Calculated properties

formula & space group & functional & result \\
\hline
In$_2$GaPAs$_2$ & Imm2 & MACE-MPA-0 (machine-learned potential) & conventional cell volume 319.7 Å³; number of formula units Z 2 \\
AcAg$_2$F$_6$ & C2/m & DFT (r2SCAN) & conventional cell volume 281.9 Å³; number of atoms in the cell 18 \\
AuIn$_2$ & Fm$\bar{3}$m & SCAN & conventional cell volume (Z = 4) 271.9 Å³; volume per atom 22.66 Å³ \\
Si2CGe & Fmm2 & GFN1-xTB (tight binding) & conventional cell volume (Z = 4) 284.5 Å³ \\
TaNb$_4$N$_5$ & C2/m & DFT (PBEsol) & conventional cell volume 210.8 Å³; number of formula units Z 2 \\
HfTaSe & P4/mmm & r2SCAN+rVV10 & conventional cell volume 240.1 Å³; number of atoms in the cell 12; volume per atom 20.01 Å³ \\
Pb$_3$Mg$_2$S$_5$ & R$\bar{3}$m & PET-OMAD-S (machine-learned potential) & conventional cell volume (hexagonal axes) 668.1 Å³; number of atoms in the cell 30 \\
VTiO4 & Cmmm & DFT (PBE) & conventional cell volume 124.6 Å³; number of formula units Z 2; volume per atom 10.38 Å³ \\